DFT results

monoclinic Pd4Pt2In (C2/m) by r²SCAN → absorption of a small sphere in water (400 to 700 nm) 16 μm²/μm³, absorption of a small sphere in water (700 to 1350 nm) 3.0 μm²/μm³
cubic ordered Hf0.125Ti0.875N (Fm-3m) by r²SCAN → absorption of a small sphere in water (400 to 700 nm) 48 μm²/μm³, absorption of a small sphere in water (700 to 1350 nm) 1.3 μm²/μm³
tetragonal ordered Mg2In2.5Al0.5 (P4/m) by r²SCAN → absorption of a small sphere in water (400 to 700 nm) 4.6 μm²/μm³, absorption of a small sphere in water (700 to 1350 nm) 1.6 μm²/μm³
trigonal Ti6NbMo2 (P-3m1) by r²SCAN → absorption of a small sphere in water (400 to 700 nm) 14 μm²/μm³, absorption of a small sphere in water (700 to 1350 nm) 4.2 μm²/μm³
tetragonal Ca5Pd2In (I4/mcm) by r²SCAN → absorption of a small sphere in water (400 to 700 nm) 36 μm²/μm³, absorption of a small sphere in water (700 to 1350 nm) 5.1 μm²/μm³
tetragonal TiMnPd2 (I4/mmm) by r²SCAN → absorption of a small sphere in water (400 to 700 nm) 12 μm²/μm³, absorption of a small sphere in water (700 to 1350 nm) 4.8 μm²/μm³
orthorhombic La3Sb2S (Immm) by r2SCAN+rVV10 → absorption of a small sphere in water (400 to 700 nm) 11 μm²/μm³, absorption of a small sphere in water (700 to 1350 nm) 8.5 μm²/μm³
orthorhombic La2Au3Ga (Pmm2) by r²SCAN → absorption of a small sphere in water (400 to 700 nm) 27 μm²/μm³, absorption of a small sphere in water (700 to 1350 nm) 6.0 μm²/μm³
TlSe-type In0.5Ga0.5Se (I4/mcm) by r2SCAN+rVV10 → absorption of a small sphere in water (400 to 700 nm) 8.2 μm²/μm³, absorption of a small sphere in water (700 to 1350 nm) 4.4 μm²/μm³
monoclinic Y2AuSn (P21/m) by r²SCAN → absorption of a small sphere in water (400 to 700 nm) 21 μm²/μm³, absorption of a small sphere in water (700 to 1350 nm) 6.7 μm²/μm³
perovskite-type PrRh3B by r²SCAN → absorption of a small sphere in water (400 to 700 nm) 11 μm²/μm³, absorption of a small sphere in water (700 to 1350 nm) 3.6 μm²/μm³
YSc2ZrO (P4/mmm) by r²SCAN → absorption of a small sphere in water (400 to 700 nm) 20 μm²/μm³, absorption of a small sphere in water (700 to 1350 nm) 6.6 μm²/μm³